DFT results

| crystal | symmetry | system | theory | surface energy [J/m^2] |
|---|---|---|---|---|
| cadmium telluride CdTe2 | Pa-3 | (201)-oriented surface | r²SCAN+rVV10 | 0.43 |
| intermetallic TaSn2(100) surface | Fddd | slab thickness = 4.2 Å | PET-MAD-S 1.6 (machine-learned potential) | 1.35 |
| Ca6GeO8(211) surface | Fm-3m | - | r2SCAN meta-GGA | 1.38 |
| ScRuPtSn | I-4m2 | (100) surface, 6.4 Å film | r²SCAN+SOC | 1.71 |